When ZrS3 on ZrNCl is calculated with r2SCAN+rVV10 with HSE06 band edges, the conduction band offset (ZrS<sub>3</sub> relative to ZrNCl) is -0.091 eV.
When CdBr2 on BiITe is calculated with r2SCAN+rVV10 with HSE06 band edges, the conduction band offset (CdBr<sub>2</sub> relative to BiITe) is 1.10 eV.
When In2Se3-tet on PtTeS is calculated with r2SCAN+rVV10 with HSE06 band edges (remark: unreliable, as it has next to no gap), the conduction band offset (In<sub>2</sub>Se<sub>3</sub>-tet relative to PtTeS) is 1.108 eV.
We ran r2SCAN+rVV10 with HSE06 band edges on 1L-WSe<sub>2</sub>/1L-W<sub>0.75</sub>Mo<sub>0.25</sub>Se<sub>2</sub> and found that its conduction band offset (WSe2 relative to W0.75Mo0.25Se2) is 0.0690 eV.